First-principles data

[r2SCAN+rVV10 shifted to the HSE06 gap] CsPaSb2 (R-3m): calculated onset above band gap = 0.16 eV, onset of direct absorption at 10 per μm = 1.71 eV, direct absorption at 589 nm = 20 per μm, efficiency of an ideal solar cell 0.5 μm thick by direct absorption = 26.7 %
[r2SCAN+rVV10 shifted to the HSE06 gap] In2CrZr2Se6 (C2/m, no. 12): calculated onset above band gap = 0.31 eV, onset of direct absorption at 10 per μm = 0.86 eV, direct absorption at 589 nm = 24 per μm, efficiency of an ideal solar cell 0.5 μm thick by direct absorption = 8.8 %
[r2SCAN shifted to the HSE06 gap] sternbergite (AgFe2S3) (Cmce): calculated onset above band gap = 0.15 eV, onset of direct absorption at 10 per μm = 2.55 eV, direct absorption at 589 nm = 0.00 per μm, efficiency of an ideal solar cell 0.5 μm thick by direct absorption = 14.4 %
[r2SCAN shifted to the HSE06 gap+SOC] SrBiSe2F (P4/nmm, no. 129): calculated onset above band gap = 0.00 eV, direct absorption at 589 nm = 64 per μm, efficiency of an ideal solar cell 0.5 μm thick by direct absorption = 15.2 %
[r2SCAN shifted to the HSE06 gap] Na4Pu3MoN8 (Cm): calculated onset above band gap = 0.09 eV, onset of direct absorption at 10 per μm = 0.46 eV, direct absorption at 589 nm = 18 per μm, efficiency of an ideal solar cell 0.5 μm thick by direct absorption = 6.0 %
[r2SCAN+rVV10 shifted to the HSE06 gap] Nb3I7Br (Cm, no. 8): calculated onset above band gap = 0.10 eV, direct absorption at 589 nm = 6.0 per μm, efficiency of an ideal solar cell 0.5 μm thick by direct absorption = 26.1 %
[r2SCAN+rVV10 shifted to the HSE06 gap] BiIn2AlS6 (C2/c): calculated onset above band gap = 0.65 eV, onset of direct absorption at 10 per μm = 3.04 eV, direct absorption at 589 nm = 0.00 per μm, efficiency of an ideal solar cell 0.5 μm thick by direct absorption = 6.7 %
[r2SCAN+rVV10 shifted to the HSE06 gap] Ag2SnSiTe4 (Fmm2, no. 42): calculated onset above band gap = 0.70 eV, onset of direct absorption at 10 per μm = 1.53 eV, direct absorption at 589 nm = 25 per μm, efficiency of an ideal solar cell 0.5 μm thick by direct absorption = 13.6 %
[r2SCAN+rVV10 shifted to the HSE06 gap] Tl2GeBrCl3 (I4mm): calculated onset above band gap = 0.00 eV, direct absorption at 589 nm = 10 per μm, efficiency of an ideal solar cell 0.5 μm thick by direct absorption = 23.8 %
[r2SCAN shifted to the HSE06 gap] InSb2O4Cl (P4/mmm, no. 123): calculated onset above band gap = 0.74 eV, onset of direct absorption at 10 per μm = 4.20 eV, direct absorption at 589 nm = 0.00 per μm, efficiency of an ideal solar cell 0.5 μm thick by direct absorption = 5.3 %
[r2SCAN shifted to the HSE06 gap] NaCd4P3 (R-3m, no. 166): calculated onset above band gap = 0.08 eV, onset of direct absorption at 10 per μm = 2.03 eV, direct absorption at 589 nm = 13 per μm, efficiency of an ideal solar cell 0.5 μm thick by direct absorption = 19.0 %
[r2SCAN shifted to the HSE06 gap] CaB9N (R-3m, no. 166): calculated onset above band gap = 0.59 eV, onset of direct absorption at 10 per μm = 3.47 eV, direct absorption at 589 nm = 1.0 per μm, efficiency of an ideal solar cell 0.5 μm thick by direct absorption = 21.2 %
[r2SCAN shifted to the HSE06 gap] RbTl2RuF8 (P2/m, no. 10): calculated onset above band gap = 0.02 eV, onset of direct absorption at 10 per μm = 1.29 eV, direct absorption at 589 nm = 8.0 per μm, efficiency of an ideal solar cell 0.5 μm thick by direct absorption = 28.0 %
[r2SCAN+rVV10 shifted to the HSE06 gap] CaPTe3 (P2_1/c, no. 14): calculated onset above band gap = 0.19 eV, onset of direct absorption at 10 per μm = 2.09 eV, direct absorption at 589 nm = 11 per μm, efficiency of an ideal solar cell 0.5 μm thick by direct absorption = 21.0 %
[r2SCAN shifted to the HSE06 gap+SOC] PbAl2Se2S2 (Cccm, no. 66): calculated onset above band gap = 0.14 eV, onset of direct absorption at 10 per μm = 2.81 eV, direct absorption at 589 nm = 0.00 per μm, efficiency of an ideal solar cell 0.5 μm thick by direct absorption = 11.4 %
[r2SCAN shifted to the HSE06 gap] lead bismuth niobate (I4/mmm, no. 139): calculated onset above band gap = 1.62 eV, onset of direct absorption at 10 per μm = 4.27 eV, direct absorption at 589 nm = 0.00 per μm, efficiency of an ideal solar cell 0.5 μm thick by direct absorption = 0.1 %